First-principles data

- Al2GaPdSc4 [R-3m]: r2SCAN interband imaginary permittivity ε″ at 0.5 eV 38, interband imaginary permittivity ε″ at 0.75 eV 31, interband imaginary permittivity ε″ at 1 eV 27, interband imaginary permittivity ε″ at 1.25 eV 22, interband imaginary permittivity ε″ at 1.5 eV 21, interband imaginary permittivity ε″ at 2 eV 18
- cubic double perovskite NbAlSr2O6, Si on the Al site (Si_Al): HSE06 (remark: further charges may be stable) ε(+/0) − Ev 4.11 eV, Ec − ε(+/0) 0.41 eV
- MgHfNi2 [Fm-3m]: r2SCAN lightness (L*) 69, a* -1, color parameter b* -1, chroma in the CIE L*a*b* colour space 1
- VNiPd2 [I4/mmm]: r2SCAN absolute value of the nuclear quadrupole coupling constant of nickel 23.2 MHz, Ni NQR frequency ν_NQR (highest line) 11.7 MHz, electric field gradient (EFG) Vzz at palladium nuclei 4.34 ×10²¹ V/m², EFG asymmetry (Pd) 0.05, absolute value of the nuclear quadrupole coupling constant of palladium 69.3 MHz, Pd NQR frequency ν_NQR (highest line) 20.8 MHz
- Au(111) on top of LaAlO3(10−10): r2SCAN+rVV10 (remark: this method failed a lab check: a work of adhesion's change between two substrates) work of separation (WoS) 0.79 J/m^2, metal–substrate work of adhesion Wa (not exceeding 2σ_metal) 0.79 J/m^2, contact angle θ 111 deg
- NdB2C2 [P4/mbm]: r2SCAN average Bader charge of Nd 1.73 e, average Bader charge of B 1.72 e, average Bader charge of C -2.58 e
- (11-20) HgMg2F6 surface [P-31m]: r2SCAN surface energy per unit area 0.70 J/m^2
- Al3CoSc4 [P4/mmm]: r2SCAN Fermi-level density of states 0.36 per eV per atom
- SnZrScN [P-3m1]: PBEsol minimum optical phonon frequency ω_min at the Γ point (imaginary modes negative) 64.99 cm-1, phonon contribution to the basal-plane electrical resistivity at room temperature 14.01 μΩ-cm, phonon-limited resistivity along the c axis at room temperature 43.14 μΩ-cm, total EPC strength λ 0.273, electron mean free path λ (300 K) 9.758 nm
- (10-11) hexagonal Be3N2 surface, terminated by half a plane of N over 2 Be: r2SCAN surface energy per unit area 1.88 J/m^2
- NpH3 [Cmc21]: r2SCAN ΔE_hull 41 meV per atom, cohesion energy 3.43 eV per atom, mass density 9.67 g/cc, formation energy with SOC -0.555 eV per atom; vs experiment: NpH3 (P-3c1): density = 9.64 g/cm³ (298 K)
- junction between Ge and Cd0.1875Mg0.8125S, pseudomorphic on Ge(110): HSE06 with spin–orbit coupling valence band discontinuity ΔEv (positive if higher in Ge) 2.874 eV, calculated energy gap of Ge 0.716 eV, calculated energy gap of Cd0.1875Mg0.8125S 3.899 eV
- GdAg2O4 [C2/c]: r2SCAN electric field gradient (EFG) Vzz at gadolinium nuclei 2.37 ×10²¹ V/m², EFG asymmetry (Gd) 0.05, absolute value of the nuclear quadrupole coupling constant of gadolinium 72.9 MHz, Gd NQR frequency ν_NQR (highest line) 36.5 MHz
- zinc blende BeTe, ε_[001] = -1.5%, uniaxial: PBEsol calculated Eg^dir 3.495 eV; vs experiment: unstrained BeTe (F-43m): smallest direct gap = 4.2 eV
- C14H12O4 [P-1]: r2SCAN+rVV10 C11 21.5 GPa, C12 14.2 GPa, C13 16.7 GPa, C22 24.8 GPa, C23 26.3 GPa, C33 58.8 GPa
- MnLaF7 [P21/c]: r2SCAN+U absolute value of the nuclear quadrupole coupling constant of manganese 2.55 MHz, Mn NQR frequency ν_NQR (highest line) 0.737 MHz
- Sc3Ni8Pt [R3m]: r2SCAN ħω_p 2.36 eV, root mean square (RMS) electron velocity on the Fermi surface 2.06 ×10⁵ m/s, ρ·λ 21.1 ×10⁻¹⁶ Ω m², lowest Drude plasma frequency 1.93 eV, maximum plasma frequency 2.55 eV, figure of merit ρλ along the optimal transport axis 18.2 ×10⁻¹⁶ Ω m²
- HgBaGe2O6 [Pbcn]: r2SCAN V/N 16.0 Å3/atom
- C2H6AlCl3Te [Pbcm]: HSE06 calculated Eg^dir 5.06 eV, bandgap calculated with spin–orbit coupling (SOC) 4.95 eV, calculated smallest direct gap including spin–orbit coupling (SOC) 5.05 eV
- BiTiZr [I4/mmm]: r2SCAN volume scaling exponent of the magnetic moment 2.15
- η-Ni2W4C: r2SCAN maximum phonon frequency 704 cm-1, average phonon wavenumber 240 cm-1, Debye temperature from the mean phonon frequency 460 K, largest frequency gap in the phonon band structure 336 cm-1, zero-point vibrational energy 44.6 meV per atom, gravimetric heat capacity at constant volume (298 K) 0.176 J/g·K
- Fe2Mn [Cmcm]: r2SCAN 3d orbital population per Mn atom (occupied states) 5.7, EF-referenced center of mass of the occupied Mn 3d partial DOS -2.44 eV, 3d orbital population per Fe atom (occupied states) 6.7, EF-referenced center of mass of the occupied Fe 3d partial DOS -2.69 eV
- Zr3CBi [Cmmm]: r2SCAN calculated band gap 0.00 eV
- In3AlSb4 [I-42m], Sb vacancy, in the growth that favours it most: r2SCAN+rVV10 with HSE06 band edges (remark: further charges may be stable) E_form (EF at midgap) 2.35 eV